Calculated properties

InYI6 [C2]
functional: r2SCAN+rVV10
effective mass of electrons in the layer plane: 1.4 m0
density-of-states mass of conduction electrons: 2.4 m0
effective density of states in the conduction band at room temperature: 9e+19 per cm³
energy difference between the first and second conduction bands: 1.55 eV
effective mass (holes): 1.4 m0
m_h* (∥ layers): 2.1 m0

LiTl2PS4 [Fddd]
functional: r2SCAN+rVV10
effective mass of electrons in the layer plane: 0.62 m0
density-of-states mass of conduction electrons: 3.2 m0
effective density of states in the conduction band at room temperature: 1.4e+20 per cm³
energy difference between the first and second conduction bands: 0.05 eV
effective mass (holes): 1.5 m0
m_h* (∥ layers): 1.1 m0

IrAgBr4 [C2/m]
functional: r2SCAN+rVV10
effective mass of electrons in the layer plane: 0.97 m0
density-of-states mass of conduction electrons: 4.9 m0
effective density of states in the conduction band at room temperature: 2.7e+20 per cm³
energy difference between the first and second conduction bands: 0.44 eV
effective mass (holes): 0.96 m0
m_h* (∥ layers): 0.71 m0

Ni(IO3)2·2H2O [Pbca]
functional: r2SCAN+rVV10
effective mass of electrons in the layer plane: 0.53 m0
density-of-states mass of conduction electrons: 0.74 m0
effective density of states in the conduction band at room temperature: 1.6e+19 per cm³
energy separation to the next conduction band of the same spin: 0.23 eV
effective mass (holes): 7.7 m0
m_h* (∥ layers): 5.2 m0

NiSnF4 [C2/c]
functional: r2SCAN+U
effective mass of electrons in the layer plane: 1.1 m0
density-of-states mass of conduction electrons: 1.8 m0
effective density of states in the conduction band at room temperature: 6.1e+19 per cm³
energy separation to the next conduction band of the same spin: 0.08 eV
effective mass (holes): 5.2 m0
m_h* (∥ layers): 6.0 m0

CoFeS2 [Aem2]
functional: r2SCAN+rVV10
effective mass of electrons in the layer plane: 3.7 m0
density-of-states mass of conduction electrons: 7.5 m0
effective density of states in the conduction band at room temperature: 5.2e+20 per cm³
energy separation to the next conduction band of the same spin: 0.03 eV
effective mass (holes): 6.4 m0
m_h* (∥ layers): 4.6 m0

RhSeF [C2/m]
functional: r2SCAN+rVV10
effective mass of electrons in the layer plane: 0.58 m0
density-of-states mass of conduction electrons: 1.1 m0
effective density of states in the conduction band at room temperature: 2.8e+19 per cm³
energy difference between the first and second conduction bands: 0.83 eV
effective mass (holes): 3.3 m0
m_h* (∥ layers): 3.1 m0

GeHTe [P-1]
functional: r2SCAN+rVV10
effective mass of electrons in the layer plane: 0.094 m0
density-of-states mass of conduction electrons: 0.42 m0
effective density of states in the conduction band at room temperature: 6.9e+18 per cm³
energy difference between the first and second conduction bands: 0.41 eV
effective mass (holes): 0.33 m0
m_h* (∥ layers): 0.22 m0

CmBr3 [Cmcm]
functional: r2SCAN+rVV10
effective mass of electrons in the layer plane: 9.6 m0
density-of-states mass of conduction electrons: 7.7 m0
effective density of states in the conduction band at room temperature: 5.4e+20 per cm³
energy separation to the next conduction band of the same spin: 0.00 eV
effective mass (holes): 1.0 m0
m_h* (∥ layers): 0.78 m0

TaGaBr6 [C2/m]
functional: r2SCAN+rVV10
effective mass of electrons in the layer plane: 0.51 m0
density-of-states mass of conduction electrons: 1.6 m0
effective density of states in the conduction band at room temperature: 5.1e+19 per cm³
energy difference between the first and second conduction bands: 0.22 eV
effective mass (holes): 0.31 m0
m_h* (∥ layers): 0.21 m0

C6H8FeKN3O10 [P2/c]
functional: r2SCAN+U+rVV10
effective mass of electrons in the layer plane: 4.2 m0
density-of-states mass of conduction electrons: 3.2 m0
effective density of states in the conduction band at room temperature: 1.4e+20 per cm³
energy separation to the next conduction band of the same spin: 0.10 eV
hole density-of-states effective mass: 18 m0
effective density of states in the valence band at room temperature: 2e+21 per cm³

PdTeIBr [P-1]
functional: r2SCAN+rVV10
effective mass of electrons in the layer plane: 0.55 m0
density-of-states mass of conduction electrons: 0.76 m0
effective density of states in the conduction band at room temperature: 1.7e+19 per cm³
energy difference between the first and second conduction bands: 0.10 eV
effective mass (holes): 0.99 m0
m_h* (∥ layers): 0.99 m0

C12H8Cu2N4S3 [P2/c]
functional: r2SCAN+rVV10
effective mass of electrons in the layer plane: 5.9 m0
density-of-states mass of conduction electrons: 6.7 m0
effective density of states in the conduction band at room temperature: 4.3e+20 per cm³
energy difference between the first and second conduction bands: 0.00 eV
effective mass (holes): 5.1 m0
m_h* (∥ layers): 3.6 m0

Sn2SrI6 [C2/m]
functional: r2SCAN+rVV10
effective mass of electrons in the layer plane: 0.43 m0
density-of-states mass of conduction electrons: 1.4 m0
effective density of states in the conduction band at room temperature: 4.2e+19 per cm³
energy difference between the first and second conduction bands: 0.18 eV
effective mass (holes): 1.6 m0
m_h* (∥ layers): 1.8 m0

CrGa2S4 [P-1]
functional: r2SCAN+rVV10
effective mass of electrons in the layer plane: 0.31 m0
density-of-states mass of conduction electrons: 0.58 m0
effective density of states in the conduction band at room temperature: 1.1e+19 per cm³
energy separation to the next conduction band of the same spin: 0.17 eV
effective mass (holes): 3.3 m0
m_h* (∥ layers): 2.6 m0

Sn6GeF16 [C2/c]
functional: r2SCAN+rVV10
effective mass of electrons in the layer plane: 0.90 m0
density-of-states mass of conduction electrons: 3.7 m0
effective density of states in the conduction band at room temperature: 1.8e+20 per cm³
energy difference between the first and second conduction bands: 0.04 eV
effective mass (holes): 4.3 m0
m_h* (∥ layers): 6.2 m0